DFT results

r2SCAN gives TeSe (P4/mmm) a volume of the unit cell (2 atoms) of 56.03 Å³ and a volume per atom of 28.02 Å³.
r2SCANh gives Sn5Ga20O39Te (No. 8) a volume of the unit cell (130 atoms) of 1513 Å³.
MACE-MPA-0 (machine-learned potential) gives O3-type sodium chromium oxide (remark: not the ground state) a volume of the unit cell (hexagonal axes) of 130.6 Å³, a number of atoms in the cell of 12 and a volume per atom of 10.88 Å³.
LDA predicts that MgCa2O3 (No. 71) has a volume of the unit cell (Z = 2) of 143.9 Å³.
r2SCAN gives Ga4As3P (No. 215) a volume of the unit cell (8 atoms) of 176.5 Å³.
r2SCAN predicts that Cs2UO4 (caesium uranate) (No. 139) has a volume of the unit cell of 290.2 Å³ and a number of formula units Z of 2.
r2SCAN+rVV10 predicts that AgI2Cl (No. 8) has a volume of the unit cell (Z = 2) of 257.9 Å³ and a volume per atom of 32.24 Å³.
BEEF-vdW gives AlB2-type titanium diboride a volume of the unit cell of 25.62 Å³ and a number of formula units Z of 1.